{"formula": "U2NiC3", "sg": "Pnma", "case": "(001) surface", "xc": "r2SCAN", "remark": "on (001), with the saddle 0.13 eV below the gas", "r²SCAN barrier height E_b for dissociative chemisorption of gaseous H2 [eV]": 0}